DFT results

Q: What does r²SCAN give for Ca4YAu5 [#123]?
A: The electrons per atom (filled shells, Y 4d) is 2.3, the band centre from the Fermi level (filled shells, Y 4d) is -2.71 eV, the electrons per atom (filled shells, Au 5d) is 9.8 and the band centre from the Fermi level (filled shells, Au 5d) is -4.80 eV.